Formula & Space group & Case & experimental value & Functional & Remark & E$_{form}$ [eV per atom] \\
\hline
LaBiNb$_2$O$_8$ & C2 & - & - & r²SCAN & - & -2.80 \\
RuPo2 & P31m & - & - & r²SCAN+rVV10 & - & -0.04 \\
KI$_5$O$_{13}$ & P1 & - & - & r²SCAN+rVV10 & - & -0.47 \\
aluminum orthoarsenate & I4$_1$md & - & AlAsO4 (P3121): formation enthalpy -1431.1 kJ/mol (298.15 K) & GGA-PBE & - & -1.90 \\
Nb4C2PBr2 & R3m & - & - & r²SCAN+rVV10 & - & -0.90 \\
Fr2ThI4Br2 & I4/mmm & - & - & r²SCAN+rVV10 & - & -1.77 \\
SrHfV$_2$O$_8$ & C2/m & - & - & r²SCAN & - & -3.08 \\
CePdBi & F-43m & - & - & r²SCAN+rVV10 & - & -1.00 \\
KGd(CO3)2 & C2/c & - & - & r²SCAN & - & -2.29 \\
TiPdSi2 & Pmc21 & - & - & GGA-PBE & doubtful: it includes the strain energy of another functional's geometry & -0.48 \\
KNi$_3$Sn$_5$ & P6/mmm & - & - & GGA-PBE & - & -0.21 \\
Ti$_5$Si$_3$C & P6$_3$/mcm & - & - & GGA-PBE & - & -0.83 \\
orthorhombic plumbous bromide & - & - & formation enthalpy -279 kJ/mol, or -0.964 eV/atom (PbCl2 type) & r²SCAN+rVV10 & - & -1.05 \\
Ba$_4$SeO$_3$ & Pm$\bar{3}$m & - & - & GGA-PBEsol & - & -2.16 \\
NaCaAg$_2$Te$_4$ & I4mm & - & - & r²SCAN+rVV10 & - & -0.71 \\
HfHg2B & P-3m1 & - & - & r²SCAN & - & -0.40 \\
LaAlSi & P$\bar{6}$m2 & - & - & optB88-vdW & - & -0.67 \\
calcium hafnium oxide & Cmcm & - & CaHfO3 (Pnma): formation enthalpy -433 kcal/mol (298 K) & GGA-PBE & - & -3.27 \\
disodium tetrachloropalladate & C2/m & spin-restricted & - & r²SCAN & - & -1.47 \\
wurtzite zinc monoxide & P6$_3$mc & - & formation enthalpy -348 kJ/mol (hexagonal, 293 K) & r²SCAN+rVV10 & - & -1.67 \\
Co$_2$Rh$_4$GaAl & R$\bar{3}$m & - & - & r²SCAN & - & -0.46 \\
Tl$_5$Nb$_2$S$_4$Cl$_9$ & Immm & - & - & GGA-PBE & - & -1.06 \\
Th$_3$Os$_3$Ir$_4$B$_2$ & R3m & - & - & r²SCAN & - & -0.60 \\
KFeSb$_2$O$_5$ & C2 & - & - & r²SCAN+U & - & -1.60 \\